DFT results

Calculations on NaAl₂Ge₂ (P6₃/mmc) with DFT (r2SCAN) yield a magnetic moment of 0.00 μB/formula unit.
Calculations on Sc₂NbB₄ (Imm2) with r²SCAN+rVV10 yield a magnetic moment of 0.00 μB/formula unit.
Calculations on Co₃PtSi₄ (R3) with DFT (r2SCAN) yield a magnetic moment of 0.00 μB/formula unit.
With DFT-LDA, we obtain for TaCrIr₁₀ (C2/m) (remark: another spin order may be lower) a magnetic moment of 0.60 μB/formula unit.
Calculations on MgTi₄V₇O₁₆ (R-3m) with r²SCAN+U (remark: the magnetic order is undecided) yield a magnetic moment of 0.00 μB/formula unit.
Calculations on Bi2NiO4 (P4/ncc) with r²SCAN+rVV10 yield a magnetic moment of 0.00 μB/formula unit.
Calculations on Ni8Ru (I4/mmm) with r²SCAN+rVV10 yield a magnetic moment of 7.7 μB/formula unit.
With DFT (r2SCAN), we obtain for α-Mn₂O₃ (Ia-3) a magnetic moment of 8.0 μB/formula unit.